First-principles data

Crystal; Symmetry; Case; Method; Result
Ta2W3Mo2; R-3m; -; PBEsol+DMFT; electronic specific heat coefficient 6.776 mJ/(mol K²)
GaCr5Se8; F-43m; -; r²SCAN; "E_above_hull 6 meV atom⁻¹; cohesive energy 3.70 eV per atom; D(EF) 0.05 per eV per atom; band value of the electronic specific heat coefficient 1.5 mJ/(mol K²); density ρ 5.34 g/cc"
BaZnMnSe3; Cmcm; -; r2SCAN+rVV10; "constant-volume heat capacity at 50 K 66.6 J/(mol K); constant-volume heat capacity at 100 K 114.6 J/(mol K); constant-volume heat capacity at 200 K 139.2 J/(mol K); constant-volume heat capacity at 298 K 144.6 J/(mol K); constant-volume heat capacity at 600 K 148.2 J/(mol K); constant-volume heat capacity at 1000 K 149.4 J/(mol K)"
BaCaTi2O6; Amm2; -; r²SCAN; "vib. entropy (50 K) 11 J/(mol K); vib. entropy (100 K) 49 J/(mol K); vib. entropy (200 K) 133 J/(mol K); vib. entropy (298 K) 204 J/(mol K); vib. entropy (600 K) 356 J/(mol K); vib. entropy (1000 K) 478 J/(mol K)"
TiNi11Be8; P4/mmm; -; r2SCAN, harmonic, at constant volume; isochoric heat capacity at 298 K from r2SCAN harmonic lattice dynamics 398 J/(mol K)
Hf2CrAl3; P63/mmc; -; r²SCAN; "E_above_hull 0.0 meV atom⁻¹; cohesive energy 4.92 eV per atom; D(EF) 0.44 per eV per atom; band value of the electronic specific heat coefficient 6.24 mJ/(mol K²); density ρ 7.90 g/cc; formation energy with SOC -0.419 eV per atom"
Ti4MnIn2Al; P4/mmm; double counting: fixed, bands: r2scan, kelvin: 600; r2SCAN+DMFT at 600 K with a fixed double counting; "magnetic-ion character at the poorer band edge in DMFT, set to 0 if gapless or if a wide band determines the gap 0.00 %; electronic heat capacity coefficient by DMFT 13.6 mJ/(mol K²)"
Sc2PtAl; Pmm2; -; r²SCAN; "E_above_hull 75 meV atom⁻¹; cohesive energy 5.23 eV per atom; D(EF) 0.36 per eV per atom; band value of the electronic specific heat coefficient 3.40 mJ/(mol K²); density ρ 7.02 g/cc; formation energy with SOC -0.892 eV per atom"